When Pd$_{9}$AlIn$_{2}$ (Immm, no. 71) (+2.4% (001) biaxial strain, out-of-plane dimension fixed) is calculated with PBEsol, the frequency of the lowest Γ-point optical mode (negative values denote imaginary frequencies) is 55.31 1/cm.
When RbRhS$_{2}$ (R$\bar{3}$m, no. 166) is calculated with HSE06, the calculated band-gap energy is 2.18 eV.
We ran vdW-DF3-opt2 on a (11$\bar{2}$0) slab of IrPd$_{5}$ (P$\bar{6}$m2, no. 187) (5.5-Å-thick slab) and found that its vacuum work function is 5.34 eV.
When SrMg2MoN4 (Pmn21) is calculated with r2SCAN, the compression modulus is 105 GPa.
When NaH$_{2}$AsO$_{4}$·H$_{2}$O (P2$_{1}$/m, no. 11) is calculated with r2SCAN+rVV10 shifted to the HSE06 gap, the refractive index for 589 nm light polarised parallel to the b-axis is 1.56, the refractive index at 589 nm in a direction 9° from the a axis is 1.57 and the refractive index at 589 nm nearly normal to the ab plane is 1.60. Measurements on NaH2AsO4(H2O) (phase not stated) find a refractive index of 1.5535 (at 589 nm, anisotropic crystal).
We ran r2SCAN on Hf$_{3}$GaN (Cmcm, no. 63) and found that its second-order elastic constant C$_{11}$ is 293 GPa, its second-order elastic constant C$_{12}$ is 128 GPa, its second-order elastic constant C$_{13}$ is 113 GPa, its second-order elastic constant C$_{22}$ is 243 GPa, its second-order elastic constant C$_{23}$ is 103 GPa and its second-order elastic constant C$_{33}$ is 317 GPa.
When BaAg$_{2}$ZrS$_{4}$ (I222, no. 23) is calculated with r2SCAN+rVV10, the electron density-of-states effective mass is 1.3 m_e, the electron effective density of states (Nc) at 300 K is 3.5e+19 per cm³, the energy separation to the next conduction band is 0.26 eV, the m$_{h}$* is 0.43 m_e, the hole density-of-states effective mass is 0.43 m_e and the N$_{v}$ at 300 K is 7.2e+18 per cm³.
We ran r2SCAN+U on InAl$_{2}$TiO$_{6}$ (Pna2$_{1}$, no. 33) (remark: the magnetic order is undecided) and found that its site magnetic moment (max.) is 0.67 μ_B, its J$_{s}$ is 0.11 T and its energetic preference for ferromagnetism over the lowest-lying alternative ordering is 0.0 meV per magnetic atom.